- Sr₂RuGa [R3m], -0.75% biaxial strain in the (0001) plane: PET-MAD-S 1.6 (machine-learned potential) lowest optical phonon at the zone centre (negative if imaginary) 74.06 cm⁻¹
- ScCuAl2 [P4/mmm]: DFT-r2SCAN formation energy -0.4 eV/atom
- MoNiGa [I4mm], on the lattice of TaNiGa: DFT-r2SCAN lowest optical phonon at the zone centre (negative if imaginary) 141.4 cm⁻¹
- Sm₂SiAt₂ [R3̄m]: DFT-HSE06 (remark: 4f levels left out) computed band gap 0.3 eV
- a-O₆₆.₆₇Si₃₃.₃₃, fluorine substitutional on oxygen (FO): DFT-HSE06 (remark: this method failed its lab check; a learned potential made the glass; HSE06 spreads holes too much in silica) standard deviation over sites of the transition level above valence band (+1/0) 0.24 eV, standard deviation over sites of the transition level above valence band (0/-1) 0.46 eV, standard deviation over sites of the transition level above valence band (+1/-1) 0.12 eV
- SnTe₃O₈ [Ia3̄]: DFT-r2SCAN distance to the next valence band 0.00 eV
- orthorhombic GeS [Pnma]: r²SCAN+rVV10 and r²SCAN mean longitudinal polar phonon 37 meV
- C6H15NO4 [P-3]: r²SCAN+rVV10 energy above hull 236 meV/atom, cohesive energy 4.11 eV/atom, density 1.47 g/cm³
- NaSm₃GeS₇ [P6₃]: DFT-HSE06 (remark: 4f levels left out) computed least direct gap 3.22 eV
- C₈H₆O₅Pb [P2₁/c]: r²SCAN+rVV10 energy above hull 134 meV/atom, cohesive energy 5.26 eV/atom, density 3.18 g/cm³, formation energy with spin-orbit coupling -0.590 eV/atom
- AlInSbBi [Pmm2]: SCAN0 (remark: doubtful: it includes the strain energy of another functional's geometry) energy of mixing from In2SbBi and Al2SbBi in the P-4m2 structure 20.31 meV/atom
- (0001) Sc₄S surface [R3̄m], terminated by Sc over Sc and S: DFT-r2SCAN work function 3.6 eV
- Sr₂YAlTe₅ [Cmc2₁]: r²SCAN+rVV10 with HSE06 band edges p type limit above valence band 0.31 eV, n type limit below conduction band -0.08 eV
- Mg2PdIn [P4/mmm]: PET-OMat-S (machine-learned potential) lowest optical phonon at the zone centre (negative if imaginary) 55.57 cm⁻¹
- Ti₂Ni₂Sb [P4/mbm], recoil-free γ-ray resonance absorption by antimony-121: DFT-r2SCAN isomer shift against InSb (Sb) 2.60 mm/s, quadrupole coupling (Sb) -0.82 mm/s, field gradient Vzz (Sb) 1.87 ×10²¹ V/m², field gradient's asymmetry (Sb) 0.00
- TiCoNiPt [Pmmm]: DFT-r2SCAN mean Bader charge (Ti) 1.53 e, mean Bader charge (Co) -0.09 e, mean Bader charge (Ni) -0.23 e, mean Bader charge (Pt) -1.21 e
- SbSeCl [P2₁/m]: PET-OMAD-S+D3(BJ) (machine-learned potential) volume 26 Å³/atom
- InGa2Al2P3Sb2 [C2]: N12-SX computed band gap 1.3 eV
- orthorhombic VB(001) covered by orthorhombic Nb₅B₆(010): r²SCAN+rVV10 work of separation 4.65 J/m², shortest distance across 2.17 Å, contact potential 0.301 eV
- Ba₂CaC₆O₆N₆ [R3̄], oxygen-on-nitrogen antisite (ON): r²SCAN with HSE06 band edges zero phonon line (hole capture at charge -1) 4.17 eV, relaxation energy (hole capture at charge -1) 1.81 eV, mean phonon energy (hole capture at charge -1) 88 meV, classical barrier to nonradiative capture (hole capture at charge -1) 0.77 eV, emission peak if radiative (hole capture at charge -1) 2.36 eV, emission width at 300 K (hole capture at charge -1) 0.97 eV
- Fe3InO6 [P-3m1]: r²SCAN+rVV10 shear modulus 70 GPa, Young's modulus 187 GPa
- La₃Y₂Pd₂ [C2/m]: DFT-r2SCAN (remark: metallic, and in good metals electrons carry most of the heat) bulk over shear modulus 2.24, longitudinal sound speed 3.18 km/s, transverse sound speed 1.68 km/s, mean sound speed 1.88 km/s, Debye temperature 181 K, minimum lattice thermal conductivity 0.38 W/(m K)
- Na₈As₂Se [C2/m]: r²SCAN+rVV10 energy above hull 27 meV/atom, cohesive energy 2.34 eV/atom, density 2.58 g/cm³
- Ta₄SnC₂As [P6̄m2]: DFT-r2SCAN interband ε2 (3 eV) 13, interband ε2 (5 eV) 12
- AuBi₂ [P3̄m1]: r²SCAN+rVV10 states at the Fermi level 0.46 per eV per atom
- Nb₂GaC [R3m]: vdW-DF2 density of states within about 0.2 eV of the Fermi level 0.443 states/eV per atom, mean Fermi velocity 4.284 10⁵ m/s
- Ba₂GaNbO₆ [Fm3̄m], lanthanum substitutional on barium (LaBa): r²SCAN with HSE06 band edges (remark: further charges may be stable) transition level above valence band (+1/0) 4.09 eV
- Al₂Se₃ [Cc], beryllium substitutional on aluminum (BeAl), site 4a at 0 0.08 0: r²SCAN+rVV10 with HSE06 band edges (remark: further charges may be stable) transition level above valence band (0/-1) 0.88 eV, transition level below conduction band (0/-1) 2.09 eV
- (111) BeCl₂ surface [I4̄3m]: DFT-r2SCAN (remark: may be polar) surface energy 0.7 J/m2
- Tl4ICl3 [Cmmm]: r²SCAN+rVV10 shifted to the HSE06 gap refractive index at long wavelengths 2.18, electronic permittivity 4.76, refractive index at 589 nm 2.31, birefringence at long wavelengths 0.006, birefringence at 589 nm 0.010, onset of direct absorption at 1 per μm 2.93 eV
- rutile SnO₂, pair made of a zinc substitutional on tin and a zinc substitutional on tin (ZnSn–ZnSn): PBE0 (remark: the host may rearrange around Zn_Sn–Zn_Sn(-1)) binding energy (positive if they attract) (Zn_Sn(-1) + Zn_Sn(0) → Zn_Sn–Zn_Sn(-1)) 1.66 eV
- Y4CoB14 [P4/mnc]: DFT-r2SCAN mean interband ε2 from 800 to 2500 nm 29